DFT results

According to r2SCAN shifted to the HSE06 gap, GdK<sub>2</sub>F<sub>5</sub> [Pnma, no. 62] has a direct optical absorption onset E<sub>onset</sub> at 1 μm⁻¹ of 9.30 eV, a calculated excess of the optical onset over the energy gap of 0.28 eV, a direct optical absorption onset E<sub>onset</sub> at 10 μm⁻¹ of 9.77 eV, a 589 nm absorption coefficient due to k-conserving transitions of 0.00 per μm and an ideal solar conversion efficiency of a 0.5 micron thick PV cell without phonon-assisted absorption of 0.0 %.
At the r2SCAN+rVV10 shifted to the HSE06 gap level, Cu<sub>3</sub>Te<sub>2</sub>O<sub>6</sub>F<sub>2</sub> [C2/m, no. 12] shows a direct optical absorption onset E<sub>onset</sub> at 1 μm⁻¹ of 3.21 eV, a calculated excess of the optical onset over the energy gap of 0.07 eV, a direct optical absorption onset E<sub>onset</sub> at 10 μm⁻¹ of 3.33 eV, a 589 nm absorption coefficient due to k-conserving transitions of 0.00 per μm and an ideal solar conversion efficiency of a 0.5 micron thick PV cell without phonon-assisted absorption of 2.6 %.
According to r2SCAN shifted to the HSE06 gap, Sr<sub>2</sub>CuSe<sub>2</sub>O<sub>6</sub>Cl<sub>2</sub> [P2<sub>1</sub>/c, no. 14] has a direct optical absorption onset E<sub>onset</sub> at 1 μm⁻¹ of 3.71 eV, a calculated excess of the optical onset over the energy gap of 0.02 eV, a direct optical absorption onset E<sub>onset</sub> at 10 μm⁻¹ of 4.15 eV, a 589 nm absorption coefficient due to k-conserving transitions of 0.00 per μm and an ideal solar conversion efficiency of a 0.5 micron thick PV cell without phonon-assisted absorption of 0.3 %.
At the r2SCAN+rVV10 shifted to the HSE06 gap level, C<sub>13</sub>H<sub>7</sub>F<sub>6</sub>N<sub>5</sub> [C2/c, no. 15] shows a direct optical absorption onset E<sub>onset</sub> at 1 μm⁻¹ of 4.12 eV, a calculated excess of the optical onset over the energy gap of 0.00 eV, a direct optical absorption onset E<sub>onset</sub> at 10 μm⁻¹ of 4.15 eV, a 589 nm absorption coefficient due to k-conserving transitions of 0.00 per μm and an ideal solar conversion efficiency of a 0.5 micron thick PV cell without phonon-assisted absorption of 0.0 %.
According to r2SCAN+U+rVV10 shifted to the HSE06 gap, MnHg<sub>2</sub>Cl<sub>6</sub> [C2/m, no. 12] has a direct optical absorption onset E<sub>onset</sub> at 1 μm⁻¹ of 3.97 eV, a calculated excess of the optical onset over the energy gap of 0.87 eV, a direct optical absorption onset E<sub>onset</sub> at 10 μm⁻¹ of 4.53 eV, a 589 nm absorption coefficient due to k-conserving transitions of 0.00 per μm and an ideal solar conversion efficiency of a 0.5 micron thick PV cell without phonon-assisted absorption of 0.2 %.
According to r2SCAN+rVV10 shifted to the HSE06 gap, SnBr<sub>2</sub> [Pnma, no. 62] has a direct optical absorption onset E<sub>onset</sub> at 1 μm⁻¹ of 3.18 eV, a calculated excess of the optical onset over the energy gap of 0.04 eV, a direct optical absorption onset E<sub>onset</sub> at 10 μm⁻¹ of 3.73 eV, a 589 nm absorption coefficient due to k-conserving transitions of 0.00 per μm and an ideal solar conversion efficiency of a 0.5 micron thick PV cell without phonon-assisted absorption of 2.7 %.
At the r2SCAN+rVV10 shifted to the HSE06 gap level, Rb<sub>2</sub>CsBr<sub>3</sub> [Immm, no. 71] shows a direct optical absorption onset E<sub>onset</sub> at 1 μm⁻¹ of 5.53 eV, a calculated excess of the optical onset over the energy gap of 0.02 eV, a direct optical absorption onset E<sub>onset</sub> at 10 μm⁻¹ of 6.35 eV, a 589 nm absorption coefficient due to k-conserving transitions of 0.00 per μm and an ideal solar conversion efficiency of a 0.5 micron thick PV cell without phonon-assisted absorption of 0.0 %.
According to r2SCAN+U shifted to the HSE06 gap, SrCo<sub>3</sub>P<sub>4</sub>O<sub>14</sub> [P2<sub>1</sub>/c, no. 14] has a direct optical absorption onset E<sub>onset</sub> at 1 μm⁻¹ of 4.89 eV, a calculated excess of the optical onset over the energy gap of 0.09 eV, a direct optical absorption onset E<sub>onset</sub> at 10 μm⁻¹ of 6.89 eV, a 589 nm absorption coefficient due to k-conserving transitions of 0.00 per μm and an ideal solar conversion efficiency of a 0.5 micron thick PV cell without phonon-assisted absorption of 0.0 %.
At the r2SCAN+rVV10 shifted to the HSE06 gap level, LiKSeCl<sub>6</sub> [P312, no. 149] shows a direct optical absorption onset E<sub>onset</sub> at 1 μm⁻¹ of 3.85 eV, a calculated excess of the optical onset over the energy gap of 0.02 eV, a direct optical absorption onset E<sub>onset</sub> at 10 μm⁻¹ of 3.86 eV, a 589 nm absorption coefficient due to k-conserving transitions of 0.00 per μm and an ideal solar conversion efficiency of a 0.5 micron thick PV cell without phonon-assisted absorption of 0.2 %.
According to r2SCAN shifted to the HSE06 gap+SOC, WTl<sub>3</sub>O<sub>3</sub>F<sub>3</sub> [R3, no. 146] has a direct optical absorption onset E<sub>onset</sub> at 1 μm⁻¹ of 4.42 eV, a calculated excess of the optical onset over the energy gap of 0.43 eV, a direct optical absorption onset E<sub>onset</sub> at 10 μm⁻¹ of 4.51 eV, a 589 nm absorption coefficient due to k-conserving transitions of 0.00 per μm and an ideal solar conversion efficiency of a 0.5 micron thick PV cell without phonon-assisted absorption of 0.0 %.
According to r2SCAN+rVV10 shifted to the HSE06 gap, Mg5O(OH)8 [P-3m1] has a direct optical absorption onset E<sub>onset</sub> at 1 μm⁻¹ of 5.91 eV, a calculated excess of the optical onset over the energy gap of 0.08 eV, a direct optical absorption onset E<sub>onset</sub> at 10 μm⁻¹ of 7.04 eV, a 589 nm absorption coefficient due to k-conserving transitions of 0.00 per μm and an ideal solar conversion efficiency of a 0.5 micron thick PV cell without phonon-assisted absorption of 0.0 %.
According to r2SCAN shifted to the HSE06 gap+SOC, ScPbAgF<sub>6</sub> [P-31c, no. 163] has a direct optical absorption onset E<sub>onset</sub> at 1 μm⁻¹ of 5.16 eV, a calculated excess of the optical onset over the energy gap of 0.33 eV, a direct optical absorption onset E<sub>onset</sub> at 10 μm⁻¹ of 5.45 eV, a 589 nm absorption coefficient due to k-conserving transitions of 0.00 per μm and an ideal solar conversion efficiency of a 0.5 micron thick PV cell without phonon-assisted absorption of 0.0 %.